{"compound": "TaWCo8Cu2", "space_group": "P-4m2, #115", "system": "2/2 superlattice", "method": "PBEsol", "formation energy [eV per atom]": -0.01}
{"compound": "amorphous Al0.38Si0.28Sr0.2Hf0.14O1.131N0.319", "method": "r2SCAN with HSE06's shift", "remark": "a learned potential made the glass", "computed Tauc gap [eV]": 4.602, "refractive index at 633 nm": 1.788}
{"compound": "InGa8Al2", "space_group": "C2/m, #12", "method": "r2SCAN", "absorption of a small sphere in water (400 to 700 nm) [μm²/μm³]": 5.7, "absorption of a small sphere in water (700 to 1350 nm) [μm²/μm³]": 1.8}
{"compound": "ZrPt2", "space_group": "I4/mmm, #139", "method": "r2SCAN", "permittivity at 633 nm (ε1)": 7.8, "permittivity at 633 nm (ε2)": 12}